| Formula | Space group | Case | Method | Remark | Result |
|---|---|---|---|---|---|
| LaMoN3 | Pmc21 | - | PET-OMat-S+D3(BJ) (machine-learned potential) | doubtful: it relaxed to a cell whose proportions differ from the given one's by over 8%; without LO-TO splitting | ω_max(Γ) 899 1/cm |
| alpha-Bi2O2(SeO3) | Aem2 | - | r2SCAN meta-GGA | - | ε_∞ (r2SCAN) 4.73 |
| MgTe/Hg0.6875Cd0.3125Se0.125Te0.875, strained to CdTe (001) | - | - | HSE06+SOC | a layer has next to no gap | ΔE_c (second layer relative to the first layer) -1.961 eV; ΔE_v (first layer relative to the second layer) -0.952 eV; calculated energy gap of the first layer 2.935 eV; calculated energy gap of the second layer 0.022 eV |
| ErNiGe3 | Cmmm | - | r2SCAN meta-GGA | - | elastic tensor component C55 58.9 GPa; elastic tensor component C66 74.3 GPa |
| Ba2Nb5O9 | P4/mmm | (101) surface, ending in half a plane of NbO over BaNbO | r2SCAN meta-GGA | - | displacement of surface niobium atoms away from the middle of the slab -0.14 angstrom; displacement of surface oxygen atoms away from the middle of the slab -0.30 angstrom |
| Ti4W2C3S3 | C2/c | - | r2SCAN meta-GGA | - | Fermi-level density of states 0.34 per eV per atom |
| Hf4AsN4Br2 | R3m | - | r2SCAN+D4 | - | shear modulus 29 GPa; elastic modulus (E) 75 GPa |
| film of rutile IrO2(110) on trigonal HfS2(0001) | - | - | r2SCAN+rVV10 | this method failed a lab check: work of separation | ideal work of separation 0.395 J/m2 |
| Ga2(HPO3)3 | P63/m | - | r2SCAN meta-GGA | - | α_e 2.83; polaron binding energy for electrons 200 meV; polaron-renormalized electron effective mass 1.5 m_e; hole Fröhlich parameter α_h 11.1; average LO phonon energy 68 meV |
| TlSbSiSe4 | P21/m | - | r2SCAN+rVV10 | - | principal EFG component V_zz at the Si site -1.58 ×10²¹ V/m²; asymmetry parameter of the electric field gradient at Si 0.30 |
| CaEuAu2Sb2 | P3m1 | - | r2SCAN+rVV10 | - | net magnetization 1.2 μB/atom |
| Mo2GaC MAX phase | P63/mmc | - | r2SCAN meta-GGA | - | largest phonon frequency in the Brillouin zone 647 1/cm; phonon band centre 272 1/cm; Debye temperature from the mean phonon frequency 521 K; maximum phonon gap 240 1/cm; vibrational zero-point energy 50.5 meV per atom; specific heat at constant volume at 298 K 0.307 J/g·K |